Ba3SrHf2Re2O12 [Pn-3m] was studied in r²SCAN, where its net magnetization μ₀M with unconstrained spin directions equals 0.00 T and its E_FM − E_min (minimum over collinear and non-collinear orders) equals 121 meV per magnetic atom.
Fe3(HPO4)(H2PO4)(OH)6·6H2O [P1] was studied in r2SCAN+U+rVV10, where its net magnetization μ₀M with unconstrained spin directions equals 0.00 T and its net magnetisation per magnetic atom with non-collinear spins allowed equals 0.00 Bohr magnetons.